Computed values

compound, space group, method, result, experiment
K2NiF4-type dicalcium silicate (Ca2SiO4), "I4/mmm, #139", "r2SCAN, harmonic", ratio of the lowest phonon gap's upper edge to its lower (1 if there is no gap) by r2SCAN 1; zero-point energy by r2SCAN 75.1 meV per atom; vibrational entropy at 298 K by r2SCAN 107.8 J/(mol K), "Ca2SiO4 (phase not stated): standard entropy 127.7 J/(mol K) (single crystal, 298 K)"
BaCaAg2P2, "P-3m1, #164", DFT-r2SCAN, isochoric heat capacity (50 K) 59.4 J/(mol K); isochoric heat capacity (100 K) 105.0 J/(mol K); isochoric heat capacity (200 K) 134.4 J/(mol K); isochoric heat capacity (298 K) 142.2 J/(mol K); isochoric heat capacity (600 K) 147.6 J/(mol K); isochoric heat capacity (1000 K) 148.8 J/(mol K), -
Y2Mn12P7, "P-6, #174", DFT-r2SCAN, energy above hull 0.0 meV/atom; cohesive energy 4.13 eV/atom; states at Fermi level 0.53 per eV per atom; unenhanced Sommerfeld coefficient 26.2 mJ/(mol K²); density 5.90 g/cm³, -
CsVBr3, "P63/mmc, #194", r2SCAN+U+rVV10, isochoric heat capacity (50 K) 64.0 J/(mol K); isochoric heat capacity (100 K) 97.5 J/(mol K); isochoric heat capacity (200 K) 116.0 J/(mol K); isochoric heat capacity (298 K) 120.5 J/(mol K); isochoric heat capacity (600 K) 123.5 J/(mol K); isochoric heat capacity (1000 K) 124.5 J/(mol K), -
SrAu5Al3, "Cmcm, #63", DFT-r2SCAN, energy above hull 47 meV/atom; cohesive energy 3.83 eV/atom; states at Fermi level 0.34 per eV per atom; unenhanced Sommerfeld coefficient 7.20 mJ/(mol K²); density 10.52 g/cm³; formation energy with spin-orbit coupling -0.554 eV/atom, -
BaNiAlSi2, "R-3m, #166", "PET-MAD, harmonic, on a structure that the potential relaxed and DFT didn't", ratio of the lowest phonon gap's upper edge to its lower (1 if there is no gap) by a learned potential 1; zero-point energy by a learned potential 41.2 meV per atom; vibrational entropy at 298 K by a learned potential 139.0 J/(mol K), -
tetragonal hafnium tetrafluoride (HfF4), -, DFT-r2SCAN, isochoric heat capacity (50 K) 14.5 J/(mol K); isochoric heat capacity (100 K) 44.0 J/(mol K); isochoric heat capacity (200 K) 84.5 J/(mol K); isochoric heat capacity (298 K) 102.5 J/(mol K); isochoric heat capacity (600 K) 118.5 J/(mol K); isochoric heat capacity (1000 K) 122.5 J/(mol K), HfF4 (C2/c): heat capacity 100.4 J/(mol K) (298.15 K)
Hf6CoAl2, "P-62m, #189", DFT-r2SCAN, energy above hull 0.0 meV/atom; cohesive energy 5.90 eV/atom; states at Fermi level 1.02 per eV per atom; unenhanced Sommerfeld coefficient 21.69 mJ/(mol K²); density 11.27 g/cm³; formation energy with spin-orbit coupling -0.339 eV/atom, -